Simulation summary

Sr5Mg18Si13 (P-62m) by r²SCAN => energy above the convex hull 0.0 meV/atom, energy of cohesion 3.12 eV atom⁻¹, electronic density of states at the Fermi level N(E_F) 0.06 per eV per atom, band-structure Sommerfeld coefficient γ_band 5.4 mJ/(mol K²), ρ_calc 2.62 g/cm^3
trigonal NbW3SSe7 (#156) by PBEsol+DMFT => coefficient of the T-linear term in the electronic heat capacity 7.84 mJ/(mol K²)
tetragonal IrCo8 (#139), (001)-oriented surface, slab thickness = 3.5 Å by PBEsol+DMFT => coefficient of the T-linear term in the electronic heat capacity 372.78 mJ/(mol K²)
Sr4AgIn (P21/m) by r²SCAN => energy above the convex hull 80 meV/atom, energy of cohesion 2.33 eV atom⁻¹, electronic density of states at the Fermi level N(E_F) 0.76 per eV per atom, band-structure Sommerfeld coefficient γ_band 10.74 mJ/(mol K²), ρ_calc 4.10 g/cm^3
orthorhombic YbY2Se4 (#62) by r2SCAN+rVV10 => energy above the convex hull 0.0 meV/atom, energy of cohesion 5.33 eV atom⁻¹, electronic density of states at the Fermi level N(E_F) 0.38 per eV per atom, band-structure Sommerfeld coefficient γ_band 6.30 mJ/(mol K²), ρ_calc 6.06 g/cm^3, ΔE_f with SOC -2.216 eV atom⁻¹
tetragonal LiCu2P2 (#139) by GGA-PBEsol => softest optical mode frequency at q = 0 (negative if unstable) 91.77 cm^-1, average linear thermal expansion coefficient at 300 K 16.36 ppm/°C, average Grüneisen parameter at 300 K 1.821, isobaric heat capacity at 300 K 116.50 J/(mol K), absolute entropy at 298.15 K 149.55 J/(mol K)
PdIn5S8 (F-43m) by r²SCAN => energy above the convex hull 57 meV/atom, energy of cohesion 3.51 eV atom⁻¹, electronic density of states at the Fermi level N(E_F) 0.34 per eV per atom, band-structure Sommerfeld coefficient γ_band 11.2 mJ/(mol K²), ρ_calc 4.94 g/cm^3
tetragonal Sr2TiRuO6 (#123) by r²SCAN => energy above the convex hull 15 meV/atom, energy of cohesion 5.91 eV atom⁻¹, electronic density of states at the Fermi level N(E_F) 0.12 per eV per atom, band-structure Sommerfeld coefficient γ_band 2.8 mJ/(mol K²), ρ_calc 5.80 g/cm^3
monoclinic Mg2Nb2O7 (#12) by PBEsol, harmonic, at constant volume => isochoric heat capacity at T = 298 K from harmonic lattice dynamics (DFT-PBEsol) 208 J/(mol K)
rhombohedral KErO2 (#166) by r²SCAN => 50 K vibrational entropy 7.6 J/(mol K), 100 K vibrational entropy 28.0 J/(mol K), 200 K vibrational entropy 68.8 J/(mol K), 298 K vibrational entropy 100.8 J/(mol K), 600 K vibrational entropy 164.8 J/(mol K), 1000 K vibrational entropy 214.4 J/(mol K)
Sc3GaTe2 (C2/m) by r²SCAN => energy above the convex hull 48 meV/atom, energy of cohesion 4.34 eV atom⁻¹, electronic density of states at the Fermi level N(E_F) 0.21 per eV per atom, band-structure Sommerfeld coefficient γ_band 2.94 mJ/(mol K²), ρ_calc 5.24 g/cm^3, ΔE_f with SOC -1.088 eV atom⁻¹
orthorhombic ScTi2N2 (#71) by PBEsol+DMFT => coefficient of the T-linear term in the electronic heat capacity 6.940 mJ/(mol K²)
triclinic Nb (#2) by r²SCAN => energy above the convex hull 174 meV/atom, energy of cohesion 6.26 eV atom⁻¹, electronic density of states at the Fermi level N(E_F) 1.06 per eV per atom, band-structure Sommerfeld coefficient γ_band 2.49 mJ/(mol K²), ρ_calc 8.32 g/cm^3 [experiment: Nb (Im-3m): cohesive energy = 7.57 eV per atom (0 K), Sommerfeld coefficient = 7.6 mJ/(mol K²) (low-temperature heat capacity); Nb (cubic, Im-3m): density = 8.57 g/cm³ (298 K)]
V2CIn (P63/mmc) by PBEsol+DMFT => coefficient of the T-linear term in the electronic heat capacity 6.936 mJ/(mol K²)
hexagonal YV6Sn4Ge2 (#191) by r²SCAN => energy above the convex hull 14 meV/atom, energy of cohesion 4.44 eV atom⁻¹, electronic density of states at the Fermi level N(E_F) 0.46 per eV per atom, band-structure Sommerfeld coefficient γ_band 14.0 mJ/(mol K²), ρ_calc 7.36 g/cm^3, ΔE_f with SOC -0.370 eV atom⁻¹
orthorhombic ZrTi3Sb2 (#26) by r²SCAN => energy above the convex hull 109 meV/atom, energy of cohesion 4.67 eV atom⁻¹, electronic density of states at the Fermi level N(E_F) 0.49 per eV per atom, band-structure Sommerfeld coefficient γ_band 6.90 mJ/(mol K²), ρ_calc 6.80 g/cm^3, ΔE_f with SOC -0.530 eV atom⁻¹
ZrTa2N (I4/mmm) by r2SCAN, harmonic, at constant volume => harmonic vibrational heat capacity at 298 K calculated with r2SCAN 86.4 J/(mol K)
trigonal Zr2Ni3AuAl2 (#156) by r²SCAN => energy above the convex hull 6 meV/atom, energy of cohesion 5.14 eV atom⁻¹, electronic density of states at the Fermi level N(E_F) 0.28 per eV per atom, band-structure Sommerfeld coefficient γ_band 5.36 mJ/(mol K²), ρ_calc 8.19 g/cm^3, ΔE_f with SOC -0.663 eV atom⁻¹
NiSc2N2 (I4/mmm) by r²SCAN => energy above the convex hull 135 meV/atom, energy of cohesion 6.07 eV atom⁻¹, electronic density of states at the Fermi level N(E_F) 0.15 per eV per atom, band-structure Sommerfeld coefficient γ_band 1.80 mJ/(mol K²), ρ_calc 5.01 g/cm^3
monoclinic Ag4Au3Ga2 (#12) by r²SCAN => energy above the convex hull 56 meV/atom, energy of cohesion 3.12 eV atom⁻¹, electronic density of states at the Fermi level N(E_F) 0.25 per eV per atom, band-structure Sommerfeld coefficient γ_band 5.31 mJ/(mol K²), ρ_calc 12.6 g/cm^3, ΔE_f with SOC -0.071 eV atom⁻¹
cubic HfTi3CN3 (#221) by r²SCAN => softest optical mode frequency at q = 0 (negative if unstable) 200.1 cm^-1, average linear thermal expansion coefficient at 300 K 6.349 ppm/°C, average Grüneisen parameter at 300 K 1.796, isobaric heat capacity at 300 K 150.96 J/(mol K), absolute entropy at 298.15 K 128.56 J/(mol K)
cubic NiGaAl (#216) by PBEsol+DMFT => coefficient of the T-linear term in the electronic heat capacity 2.997 mJ/(mol K²)
Pd3Ag2Ga (Cmmm) by r²SCAN => energy above the convex hull 25 meV/atom, energy of cohesion 3.82 eV atom⁻¹, electronic density of states at the Fermi level N(E_F) 0.26 per eV per atom, band-structure Sommerfeld coefficient γ_band 3.60 mJ/(mol K²), ρ_calc 10.8 g/cm^3
tetragonal Cr4Ga (#87) by PBEsol+DMFT => coefficient of the T-linear term in the electronic heat capacity 11.430 mJ/(mol K²)